* beta-PbO [Pbcm], +1% biaxial strain in the (100) plane, other dimensions held: r2SCAN+rVV10 min. optical phonon freq. at Γ (imag. as negative) 41.75 cm-1
* Sr2YFe3O8 [P4/mmm], at 300 K: r2SCAN+U frequency at 50% cumulative lattice thermal conductivity 77 cm-1, frequency at 90% cumulative lattice thermal conductivity 348 cm-1
* CsRbSiTe2S [#12]: r2SCAN+rVV10 n-type DOS effective mass 1.2 m_e, Nc at 300 K 3.1e+19 per cm³, energy separation to the next conduction band 0.34 eV, effective hole mass 1.7 m_e, hole DOS effective mass 1.9 m_e, effective DOS Nv (T = 300 K) 6.5e+19 per cm³
* Sc7Co2S2 [Imm2]: DFT-r2SCAN ⟨V_Bader⟩(Sc) 13.1 Å³, ⟨V_Bader⟩(Co) 30.0 Å³, ⟨V_Bader⟩(S) 25.3 Å³